First-principles data

Ca2OF2 (P-3m1), temperature: 300 by self-consistent phonons (a learned potential corrected by r2SCAN, on DFT's structure as the potential relaxed it when warm) → vibrational entropy at 300 K by SCPH in a potential corrected to r2SCAN 111.0 J/(mol K), temperature from which it is stable by SCPH in a potential corrected to r2SCAN 0.0 K
Ba3TaCuAs4 (P21/m), temperature: 300 by self-consistent phonons (a learned potential corrected by r2SCAN, on DFT's structure as the potential relaxed it when warm) → vibrational entropy at 300 K by SCPH in a potential corrected to r2SCAN 387.0 J/(mol K), temperature from which it is stable by SCPH in a potential corrected to r2SCAN 0.0 K, anharmonicity σ, without zero-point motion, at 300 K by SCPH in a potential corrected to r2SCAN 0.21
LiI (Fm-3m), temperature: 300 by self-consistent phonons (a learned potential corrected by r2SCAN+rVV10, on DFT's structure as the potential relaxed it when warm) → vibrational entropy at 300 K by SCPH in a potential corrected to r2SCAN 82.4 J/(mol K), temperature from which it is stable by SCPH in a potential corrected to r2SCAN 0.0 K [measured: standard entropy 86.7 J/(mol K) (cubic, 298 K)]
Ca₃PN (Pnma), temperature: 300 by self-consistent phonons (a learned potential corrected by r2SCAN, on DFT's structure as the potential relaxed it when warm) → vibrational entropy at 300 K by SCPH in a potential corrected to r2SCAN 135.0 J/(mol K), temperature from which it is stable by SCPH in a potential corrected to r2SCAN 0.0 K
CaZn₂N₂ (P-3m1), temperature: 300 by self-consistent phonons (a learned potential corrected by r2SCAN, on DFT's structure as the potential relaxed it when warm) → vibrational entropy at 300 K by SCPH in a potential corrected to r2SCAN 112.0 J/(mol K), temperature from which it is stable by SCPH in a potential corrected to r2SCAN 0.0 K
KInAt₄ (I-42m), temperature: 300 by self-consistent phonons (a learned potential corrected by r2SCAN, on DFT's structure as the potential relaxed it when warm) → vibrational entropy at 300 K by SCPH in a potential corrected to r2SCAN 377.4 J/(mol K), anharmonicity σ, without zero-point motion, at 300 K by SCPH in a potential corrected to r2SCAN 0.40
tetragonal BaWO₄, temperature: 300 by self-consistent phonons (a learned potential corrected by r2SCAN, on DFT's structure as the potential relaxed it when warm) → vibrational entropy at 300 K by SCPH in a potential corrected to r2SCAN 151.8 J/(mol K), temperature from which it is stable by SCPH in a potential corrected to r2SCAN 0.0 K [measured: standard entropy 154.1 J/(mol K) (298 K)]
Na₂LiPr₃Cl₁₂ (P1), temperature: 300 by self-consistent phonons (a learned potential corrected by r2SCAN+rVV10, on DFT's structure as the potential relaxed it when warm) → vibrational entropy at 300 K by SCPH in a potential corrected to r2SCAN 630 J/(mol K), anharmonicity σ, without zero-point motion, at 300 K by SCPH in a potential corrected to r2SCAN 0.32